crystal & space group & theory & result \\
\hline
Ag2AuPS4 & Fmm2 & DFT-r2SCAN & hole mass (along a) 0.53 m_e; hole mass (along b) 1.2 m_e; hole mass (along c) 3.1 m_e \\
Sc2Se3 (scandium(III) selenide) & P-3m1 & r2SCAN+rVV10 & hole mass (in the ab plane) 1.3 m_e; hole mass (along c) 0.42 m_e \\
C10H14CoN8O2 & P-1 & r2SCAN+rVV10 & hole mass (at 18° from [110]) 14 m_e; hole mass (at 16° from a) 42 m_e \\
BiCu2VO6 & P-1 & DFT-r2SCAN & hole mass (at 7° from a) 2.6 m_e; hole mass (at 8° from [01−1]) 3.0 m_e; hole mass (at 19° from [111]) 24 m_e \\
KSiBO4 & P31c & DFT-r2SCAN & hole mass (in the ab plane) 6.2 m_e; hole mass (along c) 1.0 m_e \\
Rb3Pb2MnF9 & P-3m1 & r2SCAN+U & hole mass (in the ab plane) 1.4 m_e; hole mass (along c) 1.7 m_e \\
C5H13ClN2O & P21 & r2SCAN+rVV10 & hole mass (along b) 4.7 m_e; hole mass (along a) 20 m_e \\
GaUI6 & C2/m & r2SCAN+rVV10 & hole mass (at 4° from a) 1.5 m_e; hole mass (at 4° from the normal to the ab plane) 2.0 m_e; hole mass (along b) 7.8 m_e \\
C30H40N2O2S4 & P-1 & r2SCAN+rVV10 & hole mass (at 2° from b) 2.5 m_e; hole mass (at 19° from the normal to the bc plane) 40 m_e \\
Na3Y3IrO8 & R-3m & DFT-r2SCAN & hole mass (in the ab plane) 3.3 m_e; hole mass (along c) 26 m_e \\
Sr3Mn2TiO9 & P-3m1 & r2SCAN+U & hole mass (in the ab plane) 1.9 m_e; hole mass (along c) 1.9 m_e \\
Tl2ZnPu3O12 & C2/m & DFT-r2SCAN & hole mass (along b) 2.4 m_e \\
SrGeN2 & I-42d & DFT-r2SCAN & hole mass (in the ab plane) 2.9 m_e; hole mass (along c) 0.72 m_e \\
beta-NaVO3 & Pnma & DFT-r2SCAN & hole mass (along b) 6.1 m_e; hole mass (along a) 8.7 m_e; hole mass (along c) 19 m_e \\
Tl2PbIn2Br6 & C2/m & r2SCAN+rVV10 & hole mass (at 16° from the normal to the bc plane) 0.40 m_e; hole mass (at 16° from c) 0.62 m_e; hole mass (along b) 1.3 m_e \\
ScCmGe2O7 & C2 & DFT-r2SCAN & hole mass (along b) 3.5 m_e; hole mass (at 14° from [101]) 5.4 m_e; hole mass (at 7° from [10−1]) 20 m_e \\